{"formula": "orthorhombic Ca₂SiO₄(100) with a hexagonal PdTe(101̄0) overlayer", "xc": "r2SCAN+rVV10", "minimum interfacial distance [angstrom]": 2.38, "interface dipole (ID) [eV]": 1.54}
{"formula": "cubic ZrOS(110) with an α-Al(110) overlayer", "xc": "r2SCAN+rVV10", "minimum interfacial distance [angstrom]": 1.88, "interface dipole (ID) [eV]": -0.0490}